Calculations on Tl2ZrS3 (space group P21/m) with r²SCAN+rVV10 yield a maximum phonon frequency of 345 1/cm, a highest LO phonon frequency at Γ of 345 1/cm, a DOS-weighted average phonon frequency ωav of 149 1/cm, a Debye temperature from the mean phonon frequency of 287 K, a largest phonon band gap of 0 1/cm and a zero-point energy (ZPE) of 27.8 meV/atom.

Calculations on P2Se6Ti (space group R3, no. 146) with r²SCAN+rVV10 (remark: without LO-TO splitting) yield a highest-frequency Γ mode without LO–TO splitting of 514 1/cm.

With DFT-HSE06, we obtain for In2VBr5 (space group Fmm2) a magnitude of the largest V magnetic moment within atomic spheres of 1.77 μ_B.

With r²SCAN+rVV10, we obtain for S8Sr2U3 (space group C2/m, no. 12) a shortest U–S distance of 2.65 Å and a shortest Sr–S distance of 2.96 Å.